cubic La$_2$O$_3$ (space group No. 206), La 3d5/2 level by HSE06 -> binding energy from the valence band top 826.62 eV
Co1 Ni3 Ti8 (space group No. 123) by r²SCAN -> volume 14 Å³ per atom
N1 Ti2 Tl1 (space group No. 160) by MACE-MPA-0 (machine-learned potential) -> formation energy -1.0 eV per atom
Cd2 Mn1 O6 Sb1 (space group No. 12) by r²SCAN+U -> formation energy -1.6 eV per atom
Ag8 In3 Sn1 (space group No. 160), +1% uniaxial strain along [0001] by r²SCAN -> density of states within about 0.4 eV of the Fermi level 0.330 states/eV per atom, energy relative to the unstrained cell 0.361 meV/atom, uniaxial stress, positive in tension 0.702 GPa
BaCa2Ag2Sn2 (space group R-3m) by r²SCAN -> absorption of a small sphere in water (400 to 700 nm) 14 μm²/μm³, absorption of a small sphere in water (700 to 1350 nm) 2.3 μm²/μm³
Cu3 La2 Sn6 (space group No. 63) by r²SCAN -> plasma frequency 2.89 eV, rms Fermi velocity 5.16 ×10⁵ m/s, resistivity times mean free path 33.1 ×10⁻¹⁶ Ω m², lowest plasma frequency 2.13 eV, highest plasma frequency 3.36 eV, resistivity times mean free path along best axis 25.3 ×10⁻¹⁶ Ω m²
Al1 Ga6 In1 (space group No. 123) by r²SCAN -> unscreened plasma energy of free electrons 10.29 eV, least unscreened plasma energy over polarisations 10.08 eV, lowest plasmon 13.38 eV, plasmonic quality −ε1/ε2 at 633 nm 2.9, sunlight absorbed by an opaque piece 8 %, daylight through a 10 nm film 8 %
Mg2 N4 Sc1 U1 (space group No. 10) by HSE06 -> calculated least direct gap 2.68 eV
In1 Li1 Te4 Zn2 (space group No. 121) by r²SCAN+rVV10 -> electron mass (in the ab plane) 0.17 m_e, electron mass (along c) 0.20 m_e
Br4 I1 Tl1 (space group No. 15) by r²SCAN+rVV10 -> mean electron effective mass 1.20 electron masses
B33 HfNi (space group Cmcm) by r²SCAN -> states at the Fermi level 0.56 per eV per atom